Simulation summary

r2SCAN+rVV10 predicts that amorphous tin zinc gallium oxide (Sn0.71Zn0.22Ga0.07O1.745) (remark: a learned potential made the glass) has a vibrational contribution to the entropy at 300 K of 2.43 k_B per atom and a zero-point energy of 67.2 meV per atom.